Computed values

EAM (force field) gives Ta$_{2}$WMo$_{3}$ in No. 38 a volume of the conventional unit cell of 196.4 Å³ and a number of formula units Z of 2.

PW91 predicts that AgAuSn$_{8}$ in No. 21 has a conventional cell volume (20 atoms) of 537.7 Å³.

DFT (LDA) gives Ga2NAs in P3m1 a cell volume V of 131.3 Å³ and a number of formula units Z of 2.

DFT-r2SCAN predicts that LaRuSi2 in P21/m has a conventional cell volume of 153.1 Å³ and a number of formula units Z of 2.

DFT-PBEsol gives CaHf$_{5}$TiTaCo$_{7}$Sb$_{7}$As in No. 160 a unit-cell volume (hexagonal axes) of 1268 Å³ and a number of formula units Z of 3.

PET-OMAD-S (machine-learned potential) predicts that rock-salt ScN in Fm-3m has a cell volume V of 89.09 Å³ and a number of formula units Z of 4.

AM05 gives Sb$_{3}$AlAs$_{4}$ in No. 156 a volume of the unit cell (8 atoms) of 261.5 Å³.

DFT-r2SCAN predicts that HfNiP in No. 187 has a unit-cell volume (3 atoms) of 43.01 Å³.

r²SCAN+rVV10 predicts that CuAl$_{2}$O$_{4}$ spinel has a volume of the conventional unit cell (Z = 8) of 518.6 Å³.

DFT-r2SCAN gives TaW in No. 227 a conventional cell volume of 268.2 Å³ and a number of formula units Z of 8.

DFT (LDA) predicts that Co$_{2}$PtNi in No. 47 has a cell volume V (Z = 1) of 45.65 Å³.

PET-OMAD-S (machine-learned potential) predicts that ordered CdSe$_{0.5}$Te$_{0.5}$ in No. 166 has a volume of the unit cell (hexagonal axes) of 295.3 Å³, a number of atoms in the cell of 12 and a volume per atom of 24.61 Å³.

DFT-PBEsol gives MnPt in No. 51 a volume of the conventional unit cell (Z = 2) of 57.09 Å³.

DFT-r2SCAN predicts that LiGdCl4 in I41/a has a cell volume V of 552.2 Å³ and a number of atoms in the cell of 24.

r²SCAN+rVV10 predicts that In$_{2}$AlSb$_{3}$ in No. 44 has a unit cell volume of 391.9 Å³ and a number of formula units Z of 2.

DFT-PBEsol gives La2Rh in R-3m (remark: doubtful: it relaxed to a cell whose proportions differ from the given one's by over 8%) a cell volume (hexagonal axes) of 264.3 Å³ and a number of atoms in the cell of 9.